{"formula": "Ga6Al", "sg": "P4/nbm", "xc": "r2SCAN", "hyperbolic window width [eV]": 0.00, "mean imaginary part of the interband dielectric function from 800 to 2500 nm": 98}
{"formula": "TiMo4", "sg": "R-3m", "xc": "r2SCAN", "hyperbolic window width [eV]": 0.00, "mean imaginary part of the interband dielectric function from 800 to 2500 nm": 56}
{"formula": "La2Mg5Ag5", "sg": "Pmmm", "xc": "r2SCAN", "hyperbolic window width [eV]": 0.00, "mean imaginary part of the interband dielectric function from 800 to 2500 nm": 43}
{"formula": "Y3Zn3Ga2", "sg": "Cmcm", "xc": "r2SCAN", "hyperbolic window width [eV]": 0.00, "mean imaginary part of the interband dielectric function from 800 to 2500 nm": 38}
{"formula": "Ni5SiB", "sg": "P4/mmm", "xc": "r2SCAN", "hyperbolic window width [eV]": 0.00, "mean imaginary part of the interband dielectric function from 800 to 2500 nm": 42}
{"formula": "ScCu5Al2", "sg": "P4/mmm", "xc": "r2SCAN", "hyperbolic window width [eV]": 0.00, "mean imaginary part of the interband dielectric function from 800 to 2500 nm": 43}
{"formula": "Ba2Ag5Zn4", "sg": "C2/m", "xc": "r2SCAN", "hyperbolic window width [eV]": 0.00, "mean imaginary part of the interband dielectric function from 800 to 2500 nm": 42}
{"formula": "La2Ni2Ga", "sg": "P4/mbm", "xc": "r2SCAN", "hyperbolic window width [eV]": 0.00, "mean imaginary part of the interband dielectric function from 800 to 2500 nm": 43}
{"formula": "YPd4In2Ga", "sg": "R-3m", "xc": "r2SCAN", "hyperbolic window width [eV]": 0.00, "mean imaginary part of the interband dielectric function from 800 to 2500 nm": 34}
{"formula": "Sc4MgZn5", "sg": "P4/mmm", "xc": "r2SCAN", "hyperbolic window width [eV]": 0.00, "mean imaginary part of the interband dielectric function from 800 to 2500 nm": 29}
{"formula": "CaAg3Al2", "sg": "Cmmm", "xc": "r2SCAN", "hyperbolic window width [eV]": 0.00, "mean imaginary part of the interband dielectric function from 800 to 2500 nm": 35}
{"formula": "cobalt", "sg": "P6/mmm", "xc": "r2SCAN", "hyperbolic window width [eV]": 0.00, "mean imaginary part of the interband dielectric function from 800 to 2500 nm": 38}
{"formula": "LaScPt2Ga", "sg": "I-4m2", "xc": "r2SCAN", "hyperbolic window width [eV]": 0.00, "mean imaginary part of the interband dielectric function from 800 to 2500 nm": 38}
{"formula": "Ta2W3Mo2", "sg": "C2/m", "xc": "r2SCAN", "hyperbolic window width [eV]": 0.00, "mean imaginary part of the interband dielectric function from 800 to 2500 nm": 37}
{"formula": "Y4ScAg5", "sg": "P4/mmm", "xc": "r2SCAN", "hyperbolic window width [eV]": 0.00, "mean imaginary part of the interband dielectric function from 800 to 2500 nm": 28}
{"formula": "Y3Cu2Zn", "sg": "P4/mmm", "xc": "r2SCAN", "hyperbolic window width [eV]": 0.00, "mean imaginary part of the interband dielectric function from 800 to 2500 nm": 32}